First-principles data

Calculations on Mo substituting for La in a-La<sub>2</sub>O<sub>3</sub> (mean over sites) with HSE06 hybrid DFT (remark: this method missed its lab check; a learned potential made the glass) yield an E<sub>t</sub> − E<sub>V</sub>, vertical transition -1 → 0 of 2.19 eV and a vertical charge transition level below the CBM, charge -1 to 0 of 2.59 eV.